DFT results

Within r2SCAN, Hf3TiFe8 (space group R3m) is found to have an elastic constant (C11) of 287 GPa, an elastic constant (C12) of 89.1 GPa, an elastic constant (C13) of 79.2 GPa, an elastic constant (C33) of 296 GPa, an elastic constant (C44) of 87.7 GPa and an elastic constant (C14) of -14.3 GPa.

LaFeCN (space group P4/nmm) was studied in r2SCAN, where its site moments (Fe) equals 2.17 μB, its site moments (C) equals -0.06 μB and its site moments (N) equals -0.05 μB.

Within r2SCAN, LaTi2Fe9 (space group R-3m) is found to have a resistivity times mean free path along worst axis of 27.5 ×10⁻¹⁶ Ω m² and a spin polarisation of current of 29 %.

K2OsCOBr5 (space group Pnma) was studied in r²SCAN+rVV10, where its sizes of spin moments (with spin-orbit coupling, Os) equals 0.40 μB.